ScAuAl [P-62c]; SG4; conventional cell volume (18 atoms): 326.1 Å³; volume per atom: 18.12 Å³
HfTi3O8 [P-42m, No. 111]; r²SCAN; conventional cell volume: 121.3 Å³; number of formula units Z: 1
Fe2CoPd [R3m, No. 160]; PBE; conventional cell volume (hexagonal axes, 12 atoms): 153.6 Å³
In4Al2PAs5 [P3m1, No. 156]; HSE06; conventional cell volume: 312.2 Å³; number of atoms in the cell: 12